r2SCAN run on tetragonal AgIrZr4 (space group #123) finished: energy above hull = 56 meV/atom, cohesive energy = 5.83 eV/atom, states at Fermi level = 0.62 per eV per atom, unenhanced Sommerfeld coefficient = 8.70 mJ/(mol K²), density = 9.01 g/cm³, formation energy with spin-orbit coupling = -0.371 eV/atom
r2SCAN run on monoclinic Zn2Cu2Pd7 (space group #12) finished: energy above hull = 88 meV/atom, cohesive energy = 3.81 eV/atom, states at Fermi level = 0.40 per eV per atom, unenhanced Sommerfeld coefficient = 10.4 mJ/(mol K²), density = 10.67 g/cm³
r2SCAN run on hexagonal InPtRh (space group #194) finished: energy above hull = 105 meV/atom, cohesive energy = 4.84 eV/atom, states at Fermi level = 0.65 per eV per atom, unenhanced Sommerfeld coefficient = 4.59 mJ/(mol K²), density = 14.06 g/cm³, formation energy with spin-orbit coupling = -0.319 eV/atom
r2SCAN run on tetragonal Zn5Ag4Ti (space group #123) finished: energy above hull = 40 meV/atom, cohesive energy = 2.43 eV/atom, states at Fermi level = 0.30 per eV per atom, unenhanced Sommerfeld coefficient = 7.1 mJ/(mol K²), density = 8.63 g/cm³
r2SCAN run on Y4Ir2Zn (space group R-3m) finished: energy above hull = 34 meV/atom, cohesive energy = 5.30 eV/atom, states at Fermi level = 0.67 per eV per atom, unenhanced Sommerfeld coefficient = 11.13 mJ/(mol K²), density = 8.30 g/cm³, formation energy with spin-orbit coupling = -0.695 eV/atom
r2SCAN run on Zr2Pd4Al3 (space group C2/m) finished: energy above hull = 97 meV/atom, cohesive energy = 5.04 eV/atom, states at Fermi level = 0.48 per eV per atom, unenhanced Sommerfeld coefficient = 10.08 mJ/(mol K²), density = 7.58 g/cm³
r2SCAN run on hexagonal Ga3NiCa3Si2 (space group #189) finished: energy above hull = 138 meV/atom, cohesive energy = 3.68 eV/atom, states at Fermi level = 0.29 per eV per atom, unenhanced Sommerfeld coefficient = 6.03 mJ/(mol K²), density = 4.26 g/cm³
r2SCAN run on YRhCu (space group P-6m2) finished: energy above hull = 113 meV/atom, cohesive energy = 4.97 eV/atom, states at Fermi level = 0.50 per eV per atom, unenhanced Sommerfeld coefficient = 3.51 mJ/(mol K²), density = 7.60 g/cm³
r2SCAN run on orthorhombic Ga3PtScY2Ge2 (space group #38) finished: energy above hull = 14 meV/atom, cohesive energy = 4.68 eV/atom, states at Fermi level = 0.46 per eV per atom, unenhanced Sommerfeld coefficient = 9.81 mJ/(mol K²), density = 7.46 g/cm³, formation energy with spin-orbit coupling = -0.879 eV/atom
r²SCAN+rVV10 run on monoclinic SnSbSe4 (space group #12) finished: energy above hull = 31 meV/atom, cohesive energy = 3.16 eV/atom, states at Fermi level = 0.32 per eV per atom, unenhanced Sommerfeld coefficient = 4.56 mJ/(mol K²), density = 5.84 g/cm³, formation energy with spin-orbit coupling = -0.306 eV/atom
r2SCAN run on Pd3S2 (space group R32) finished: energy above hull = 114 meV/atom, cohesive energy = 3.92 eV/atom, states at Fermi level = 0.36 per eV per atom, unenhanced Sommerfeld coefficient = 4.25 mJ/(mol K²), density = 7.41 g/cm³
r2SCAN run on tetragonal Pt2NiMg (space group #123) finished: energy above hull = 19 meV/atom, cohesive energy = 4.95 eV/atom, states at Fermi level = 0.57 per eV per atom, unenhanced Sommerfeld coefficient = 5.36 mJ/(mol K²), density = 13.91 g/cm³, formation energy with spin-orbit coupling = -0.500 eV/atom
r2SCAN run on tetragonal Al4InAg3Ca2 (space group #115) finished: energy above hull = 81 meV/atom, cohesive energy = 3.22 eV/atom, states at Fermi level = 0.43 per eV per atom, unenhanced Sommerfeld coefficient = 10.1 mJ/(mol K²), density = 4.89 g/cm³
r²SCAN+rVV10 run on rhombohedral MnCe3Tl4S8 (space group #166) finished: energy above hull = 33 meV/atom, cohesive energy = 4.59 eV/atom, states at Fermi level = 0.86 per eV per atom, unenhanced Sommerfeld coefficient = 32.5 mJ/(mol K²), density = 6.11 g/cm³, formation energy with spin-orbit coupling = -1.393 eV/atom
r2SCAN run on tetragonal InSc8 (space group #139) finished: energy above hull = 73 meV/atom, cohesive energy = 3.94 eV/atom, states at Fermi level = 1.04 per eV per atom, unenhanced Sommerfeld coefficient = 22.14 mJ/(mol K²), density = 3.59 g/cm³
r2SCAN run on Hf2AlN MAX phase (space group P63/mmc) finished: energy above hull = 34 meV/atom, cohesive energy = 6.45 eV/atom, states at Fermi level = 0.32 per eV per atom, unenhanced Sommerfeld coefficient = 3.00 mJ/(mol K²), density = 10.57 g/cm³, formation energy with spin-orbit coupling = -1.172 eV/atom